Calculated properties

At the PET-OMat-S (machine-learned potential) level, BaEuCu2Se2F2 (P4mm) (+2% biaxial strain in (001), no Poisson relaxation) shows an energy relative to the unstrained cell of 6.321 meV/atom and a mean in-plane stress, positive in tension of 2.474 GPa.
According to SevenNet-l3i5 (machine-learned potential), SrSnO3 (Imma) ((100) in-plane biaxial strain of -2%) has an energy relative to the unstrained cell of 10.77 meV/atom and a mean in-plane stress, positive in tension of -6.465 GPa.
At the rVV10 level, TeSe2 (C2) ([010] axis strained uniaxially by +0.8%) (remark: doubtful: it relaxed to a cell whose proportions differ from the given one's by over 8%) shows an energy relative to the unstrained cell of 0.151 meV/atom and a uniaxial stress, positive in tension of 0.186 GPa.
At the PET-OMat-S (machine-learned potential) level, ZrPd5Ga (P4/mmm) ([001] axis strained uniaxially by +1%) shows an energy relative to the unstrained cell of 0.617 meV/atom and a uniaxial stress, positive in tension of 1.199 GPa.
At the PET-OMat-S+D3(BJ) (machine-learned potential) level, CaSnO3 (Cmcm) (+2% uniaxial strain along [100], other dimensions held) shows an energy relative to the unstrained cell of 4.895 meV/atom and a uniaxial stress, positive in tension of 6.213 GPa.
At the r2SCAN+rVV10 level, PbBrI (P21/m) (+1% biaxial strain in the (100) plane) shows an energy relative to the unstrained cell of 0.652 meV/atom and a mean in-plane stress, positive in tension of 0.262 GPa.
At the rVV10 level, TiSn3S3Se5 (P3m1) (+1.6% [1-100] uniaxial strain, lateral dimensions fixed) shows an energy relative to the unstrained cell of 1.675 meV/atom and a uniaxial stress, positive in tension of 1.482 GPa.
At the PET-MAD-S 1.6 (machine-learned potential) level, Cd3HgZn2Te6 (Cm) (+3% biaxial strain in the (100) plane, other dimensions held) shows an energy relative to the unstrained cell of 14.93 meV/atom and a mean in-plane stress, positive in tension of 2.283 GPa.
According to PET-OMat-S (machine-learned potential), Ca2MgPAs (Cmc2_1) ((010) in-plane biaxial strain of +0.8%) has an energy relative to the unstrained cell of 0.897 meV/atom and a mean in-plane stress, positive in tension of 0.731 GPa.
According to DFT-PBEsol, CdMgSSe (R3m) ((0001) in-plane biaxial strain of -0.75%) has an energy relative to the unstrained cell of 0.818 meV/atom and a mean in-plane stress, positive in tension of -0.694 GPa.
According to DFT (LDA), FePd7 (Fm-3m) (+2.25% biaxial strain in (110), no Poisson relaxation) has an energy relative to the unstrained cell of 20.58 meV/atom and a mean in-plane stress, positive in tension of 9.884 GPa.
According to SevenNet-l3i5 (machine-learned potential), Au3Ag2 (C2/m) ((001) in-plane biaxial strain of +2.4%) has an energy relative to the unstrained cell of 4.670 meV/atom and a mean in-plane stress, positive in tension of 1.690 GPa.
According to PET-OMat-S (machine-learned potential), Cu4SnSiS6 (Cm) (-3.6% biaxial strain in (001), no Poisson relaxation) has an energy relative to the unstrained cell of 27.14 meV/atom and a mean in-plane stress, positive in tension of -6.871 GPa.
At the Stillinger-Weber (force field) level, β-HgS (+1% [001] uniaxial strain, lateral dimensions fixed) shows an energy relative to the unstrained cell of 0.721 meV/atom and a uniaxial stress, positive in tension of 0.915 GPa.
At the PET-OMat-S (machine-learned potential) level, HfTiCu (I4mm) ([100] axis strained uniaxially by +3%) shows an energy relative to the unstrained cell of 5.449 meV/atom and a uniaxial stress, positive in tension of 3.365 GPa.
According to optB88-vdW, MoTiSiGe3 (C2) ((010) in-plane biaxial strain of -1.5%) (remark: doubtful) has an energy relative to the unstrained cell of 5.974 meV/atom.
According to PET-MAD-S 1.6 (machine-learned potential), Rh3Pt4 (Immm) (+2.4% [001] uniaxial strain, lateral dimensions fixed) has an energy relative to the unstrained cell of 7.979 meV/atom and a uniaxial stress, positive in tension of 6.976 GPa.
According to DFT-r2SCAN, hcp Mg (P63/mmc) (+3% biaxial strain in the (0001) plane) (remark: doubtful: the k-mesh, or the interpolation on it, may be too coarse) has an energy relative to the unstrained cell of 11.11 meV/atom and a mean in-plane stress, positive in tension of 2.615 GPa.
According to PET-OMAD-S (machine-learned potential), V5Ir (Cmmm) ((100) in-plane biaxial strain of +1.5%) has an energy relative to the unstrained cell of 5.165 meV/atom and a mean in-plane stress, positive in tension of 4.030 GPa.
According to PET-OMAD-S (machine-learned potential), PtPdSi2 (P2_1/m) ((010) in-plane biaxial strain of +3.6%) has an energy relative to the unstrained cell of 17.89 meV/atom and a mean in-plane stress, positive in tension of 5.466 GPa.
According to DFT-PBEsol, antifluorite Mg2Si ((110) in-plane biaxial strain of +1%) has an energy relative to the unstrained cell of 1.697 meV/atom and a mean in-plane stress, positive in tension of 1.271 GPa.
According to GFN1-xTB (tight binding), Sn2GeSi (R-3m) (+2.4% biaxial strain in the (11-20) plane) has an energy relative to the unstrained cell of 9.605 meV/atom and a mean in-plane stress, positive in tension of 2.251 GPa.
At the r2SCAN+rVV10 level, hexagonal GeSb4Te7 (P-3m1) (+2.4% uniaxial strain along [1-100]) shows an energy relative to the unstrained cell of 3.455 meV/atom and a uniaxial stress, positive in tension of 1.467 GPa.
According to WC, perovskite KZnF3 ((110) in-plane biaxial strain of -1.2%) has an energy relative to the unstrained cell of 1.965 meV/atom and a mean in-plane stress, positive in tension of -1.690 GPa.